{"compound": "Ag2InGaTeSe3", "space_group": "P1, No. 1", "method": "DFT-r2SCAN", "conventional cell volume [Å³]": 222.8, "number of formula units Z": 1, "volume per atom [Å³]": 27.85}
{"compound": "ordered Al0.75In0.25Sb", "space_group": "Pm-3m, No. 221", "method": "PET-OMat-S (machine-learned potential)", "cell volume V (8 atoms) [Å³]": 201.7}
{"compound": "In4AlAs5", "space_group": "R3m, No. 160", "method": "OFR2", "unit cell volume (hexagonal axes) [Å³]": 809.1, "number of formula units Z": 3, "volume per atom [Å³]": 26.97}
{"compound": "SrAg2InGe", "space_group": "Imm2, No. 44", "method": "DFT-r2SCAN", "unit cell volume [Å³]": 233.6, "number of formula units Z": 2}
{"compound": "La2RuSi", "space_group": "Amm2", "method": "DFT-r2SCAN", "unit cell volume (8 atoms) [Å³]": 201.6}
{"compound": "GaAlNBi", "space_group": "Pmm2, No. 25", "method": "DFT-r2SCAN", "cell volume V [Å³]": 78.18, "number of formula units Z": 1, "volume per atom [Å³]": 19.55}
{"compound": "Gd12Ta3SbO28", "space_group": "C2/m, No. 12", "method": "DFT-r2SCAN", "volume of the conventional unit cell [Å³]": 1198, "number of formula units Z": 2, "volume per atom [Å³]": 13.61}
{"compound": "SrYLuF8", "space_group": "C2/m", "method": "DFT-r2SCAN", "cell volume (44 atoms) [Å³]": 569.8}
{"compound": "Ta11Ru", "space_group": "Immm, No. 71", "method": "DFT-r2SCAN", "unit cell volume (Z = 2) [Å³]": 421.9}
{"compound": "AgInSn", "space_group": "R-3m", "method": "PET-OMAD-S (machine-learned potential)", "cell volume (hexagonal axes) [Å³]": 427.8, "number of atoms in the cell": 18}
{"compound": "AgYS2", "space_group": "R-3m, No. 166", "method": "DFT-PBE", "cell volume V (hexagonal axes, Z = 3) [Å³]": 258.7, "volume per atom [Å³]": 21.56}
{"compound": "Mg2Zn3SeS4", "space_group": "I-4m2, No. 119", "method": "DFT-r2SCAN", "volume of the unit cell [Å³]": 428.0, "number of formula units Z": 2}
{"compound": "TiSn2O6", "space_group": "P312", "method": "DFT-r2SCAN", "cell volume V (9 atoms) [Å³]": 102.5}
{"compound": "V2B3", "space_group": "Cmcm, No. 63", "method": "DFT-r2SCAN", "unit cell volume [Å³]": 164.6, "number of atoms in the cell": 20, "volume per atom [Å³]": 8.230}
{"compound": "BaIr2Cd5", "space_group": "Immm, No. 71", "method": "DFT-PBEsol", "cell volume V [Å³]": 357.5, "number of formula units Z": 2}
{"compound": "Hf3Ir2Pt13Sn2", "space_group": "P4mm, No. 99", "method": "DFT-PBE", "cell volume (20 atoms) [Å³]": 328.8}
{"compound": "ZnSc9N10", "space_group": "P-3m1, No. 164", "method": "DFT-r2SCAN", "volume of the unit cell (20 atoms) [Å³]": 235.8, "volume per atom [Å³]": 11.79}
{"compound": "TiRh2Ge", "space_group": "I4/mmm", "method": "WC", "conventional cell volume (8 atoms) [Å³]": 112.3}
{"compound": "Mg3HgTe4", "space_group": "P-43m, No. 215", "method": "PET-OMat-S (machine-learned potential)", "unit cell volume [Å³]": 280.9, "number of formula units Z": 1}
{"compound": "PtGeSeTe", "space_group": "P4/mmm, No. 123", "method": "r2SCAN+SOC", "unit cell volume (4 atoms) [Å³]": 85.34, "volume per atom [Å³]": 21.33}
{"compound": "FrInO2", "space_group": "I-42d, No. 122", "method": "PET-MAD-S 1.6 (machine-learned potential)", "volume of the conventional unit cell [Å³]": 350.3, "number of atoms in the cell": 16}
{"compound": "1T-TaS2", "space_group": "P-3m1", "method": "DFT (LDA)", "unit-cell volume [Å³]": 53.55, "number of atoms in the cell": 3}
{"compound": "Hf3Tc4Zn", "space_group": "P4/mmm, No. 123", "method": "DFT-r2SCAN", "volume of the unit cell [Å³]": 132.3, "number of formula units Z": 1}
{"compound": "TlFeTe2", "space_group": "C2/c, No. 15", "method": "r2SCAN+rVV10", "unit cell volume (Z = 16) [Å³]": 2037, "volume per atom [Å³]": 31.83}
{"compound": "MoAsP", "space_group": "Pmn21", "method": "DFT-PBEsol", "cell volume (6 atoms) [Å³]": 103.1}
{"compound": "NiCuIn", "space_group": "P3m1", "method": "RPBE", "unit cell volume [Å³]": 46.39, "number of formula units Z": 1}
{"compound": "W3Mo2Ru5", "space_group": "P4/mmm", "method": "r2SCAN+D3(BJ)", "cell volume V [Å³]": 145.0, "number of formula units Z": 1}
{"compound": "Zn2TeS", "space_group": "P-4m2, No. 115", "method": "PET-MAD-S 1.6 (machine-learned potential)", "volume of the unit cell [Å³]": 95.35, "number of formula units Z": 1}
{"compound": "ThSb2", "space_group": "P4/nmm, No. 129", "method": "r2SCAN+rVV10", "cell volume (6 atoms) [Å³]": 176.8}
{"compound": "BiSbTe5", "space_group": "Cm, No. 8", "method": "rVV10", "cell volume (Z = 2) [Å³]": 522.0}
{"compound": "fluorite-type PtSn2", "method": "DFT-HSE06", "unit cell volume [Å³]": 270.5, "number of formula units Z": 4, "volume per atom [Å³]": 22.55}
{"compound": "Ti4Ru2NiPtBi4", "space_group": "I-4, No. 82", "method": "DFT-PBEsol", "unit cell volume [Å³]": 471.2, "number of formula units Z": 2, "volume per atom [Å³]": 19.63}